Computed values

r2SCAN+rVV10 run on orthorhombic thallium nickel selenide Tl2NiSe2 [Pbam] finished: unit-cell volume (Z = 2) = 238.8 Å³, volume per atom = 23.88 Å³
SevenNet-0 (machine-learned potential) run on tetragonal intermetallic Mo3Rh2Pt [P4/mmm] finished: cell volume V = 90.52 Å³, number of formula units Z = 1
r²SCAN run on tetragonal intermetallic ZrGaAl2 [I4/mmm] finished: volume of the unit cell = 275.2 Å³, number of atoms in the cell = 16
SevenNet-l3i5+D3(BJ) (machine-learned potential) run on tetragonal Cd3Se2Te [I-4m2] finished: unit-cell volume (12 atoms) = 366.9 Å³, volume per atom = 30.57 Å³
r2SCAN-L run on rhombohedral intermetallic Ca2PtNi3 [R-3m] finished: unit cell volume (hexagonal axes) = 290.8 Å³, number of formula units Z = 3, volume per atom = 16.15 Å³
HSE06 run on TaV2C2 [Immm] finished: volume of the unit cell (Z = 2) = 111.8 Å³
PBEsol run on D03 Ta3W finished: volume of the conventional unit cell (Z = 4) = 272.8 Å³
r²SCAN run on Al2Se2S [Cc] finished: unit cell volume = 487.8 Å³, number of atoms in the cell = 20
r²SCAN run on tetragonal intermetallic ZrFe4Al8 [I4/mmm] finished: conventional cell volume (26 atoms) = 365.3 Å³
r2SCAN+rVV10 run on SnS [P4/nmm] finished: unit cell volume = 102.3 Å³, number of formula units Z = 2
PBEsol run on orthorhombic scandium iron ruthenium silicide Sc3FeRu2Si3 [Amm2] finished: cell volume = 265.6 Å³, number of atoms in the cell = 18
MACE-MPA-0 (machine-learned potential) run on monoclinic Sr4Pb4Si3Ge [Pm] finished: unit cell volume = 348.1 Å³, number of formula units Z = 1, volume per atom = 29.01 Å³
r²SCAN run on tetragonal intermetallic LaYPd5Ga2 [P4/mmm] finished: cell volume (9 atoms) = 166.5 Å³
r²SCAN run on orthorhombic intermetallic TaVAl6 [Cmmm] finished: unit-cell volume (Z = 6) = 722.8 Å³
SevenNet-l3i5 (machine-learned potential) run on tetragonal Hf2SiGeO8 [I-4] finished: volume of the conventional unit cell = 245.3 Å³, number of formula units Z = 2
PBEsol run on monoclinic palladium selenide Pd3Se4 [C2/m] finished: unit cell volume (Z = 2) = 264.7 Å³